With PBE0@PBE, we obtain for rhombohedral K1 O2 Y1 [R3̄m] a calculated minimum direct band gap of 6.758 eV.

With r2SCAN, we obtain for rhombohedral Cu1 Hg1 Nb2 S4 [R3m] a density ρ of 6.19 g/cm3, an energy above the convex hull of competing phases of 34 meV atom⁻¹, an energy of cohesion of 4.58 eV/atom and a DOS(E_F) of 0.33 per eV per atom.

Calculations on EuIrSnGe [Cmc21] with r2SCAN yield a net spin moment of 0.00 Bohr magnetons per atom.

Calculations on monoclinic B1 H4 Li1 [Cc] with DD-RSH-CAM yield a calculated bandgap energy of 10.14 eV.

With HSE06, we obtain for the orthorhombic ordered Sn₀.₅Ge₀.₅O₂(100) surface [Pmn2₁] (9.3 Å film) a CBM depth below vacuum of 6.05 eV.

Calculations on hexagonal Cl9 Fe2 Rb3 [P6₃mc] with r²SCAN+U+rVV10 yield a net spin moment of 0.00 Bohr magnetons per atom.

Calculations on Na3AgCl4 [Pm-3m] with a fit to the RPA's screening (on r²SCAN's bands) yield a screening parameter μ of 1.26 Å⁻¹.

With PBEsol, we obtain for TiTaC2 [P4/mmm] a formation energy per atom of -0.86 eV/atom.